- Co₂O₄Si in Fd3̄m, cubic: r2SCAN meta-GGA conventional cell volume (56 atoms) 538.2 Å³
- intermetallic Li₄SmPb₂ in Imma, orthorhombic: r2SCAN meta-GGA unit cell volume (Z = 4) 633.6 Å³
- PbZrSn2O7 in P21/m: r2SCAN meta-GGA cell volume 317.2 Å³, number of formula units Z 2
- sodium magnesium titanium sulfide Na₂MgTiS₄ in I4̄2m, tetragonal: r2SCAN meta-GGA unit-cell volume 336.5 Å³, number of atoms in the cell 16
- intermetallic TiWMn in I4mm, tetragonal: PET-OMat-S (machine-learned potential) cell volume V 85.49 Å³, number of formula units Z 2
- intermetallic WAu₅ in Cmmm, orthorhombic: DFT (PBEsol) unit cell volume (Z = 2) 201.6 Å³, volume per atom 16.80 Å³
- Ca₂LiMg₁₁N₁₂Sr₃Y in Cm, monoclinic: r2SCAN meta-GGA conventional cell volume 811.2 Å³, number of atoms in the cell 60
- TiAu4 in I4/m: mBEEF volume of the conventional unit cell (10 atoms) 164.6 Å³, volume per atom 16.46 Å³
- scandium cobalt iridium boride ScCoIr₂B₂ in Cmmm, orthorhombic: r2SCAN meta-GGA unit-cell volume 142.2 Å³, number of formula units Z 2
- tin scandium selenide Sn₃Sc₂Se₆ in P3̄1m, trigonal: r2SCAN meta-GGA unit cell volume (11 atoms) 304.4 Å³
- cesium cadmium arsenide CsCd₄As₃ in P4/mmm, tetragonal: DFT (PBE) volume of the unit cell 231.7 Å³, number of atoms in the cell 8
- intermetallic Ho₅Co₂Bi in I4/mcm, tetragonal: r2SCAN meta-GGA cell volume V (Z = 4) 776.6 Å³
- tin vanadium sulfide SnV₁₆S₂₄ in P1̄, triclinic: DFT (PBEsol) unit cell volume (Z = 1) 651.1 Å³
- strontium palladium bromide SrPdBr₆ in R3̄m, rhombohedral: r2SCAN meta-GGA unit cell volume (hexagonal axes, Z = 3) 820.7 Å³
- AsBrCa₃Cl₂ in P4/mmm, tetragonal: HSE06 hybrid DFT cell volume 198.0 Å³, number of atoms in the cell 7, volume per atom 28.29 Å³
- ordered HfSn₀.₅Ge₀.₅O₄ in I4̄m2, tetragonal: PET-OMAD-S+D3(BJ) (machine-learned potential) unit cell volume 289.5 Å³, number of atoms in the cell 24, volume per atom 12.06 Å³
- SrCd2Si2 in P-3m1: DFT (PBEsol) conventional cell volume 122.0 Å³, number of atoms in the cell 5
- Li3YSc2S3Te3 in P31m: PET-OMAD-S (machine-learned potential) unit cell volume (12 atoms) 289.0 Å³
- Ba2ZrNbO6 in P4/mmm: SevenNet-0 (machine-learned potential) volume of the conventional unit cell 148.7 Å³, number of formula units Z 1
- titanium chromium tantalum carbide TiCr₂Ta₃C₆ in P3, trigonal: SevenNet-0 (machine-learned potential) unit cell volume 132.4 Å³, number of formula units Z 1
- aluminum chloride AlCl₂ in Pnna, orthorhombic: r2SCAN meta-GGA unit-cell volume (24 atoms) 713.8 Å³, volume per atom 29.74 Å³
- Al₅As₂P₃ in I4̄m2, tetragonal: rSCAN unit cell volume 427.3 Å³, number of formula units Z 2
- AlI₃O₉ in P6₃, hexagonal: DFT (PBE) cell volume (Z = 2) 385.6 Å³, volume per atom 14.83 Å³
- Al₂O₆SiZn in R3, rhombohedral: DFT (PBEsol) cell volume V (hexagonal axes) 262.1 Å³, number of formula units Z 3, volume per atom 8.738 Å³